Compound	Symmetry	System	Method	Remark	Result
CuBiSF2	Cmcm	(100) surface, 5.8 Å film	r²SCAN+D3(BJ)+SOC	doubtful: it includes the strain energy of another functional's geometry	surface energy σ 0.6 J/m2
Ga7P3As2Sb2	No. 8	neutral interstitial fluorine, 42-atom host supercell, chemical potentials taken from the elemental phases	HSE06 hybrid DFT	doubtful: it includes the strain energy of another functional's geometry	energy of formation -2.1 eV
SrGaGeH	No. 156	-	r2SCAN meta-GGA	-	Sr RMS displacement per axis at 0 K 0.044 Å; Ga RMS displacement per axis at 0 K 0.043 Å; Ge RMS displacement per axis at 0 K 0.043 Å; H RMS displacement per axis at 0 K 0.135 Å
Ag2CdSiS4	Pmn21	+1.6% biaxial strain in the (010) plane	HSE06 hybrid DFT	-	V/N 23 Å3/atom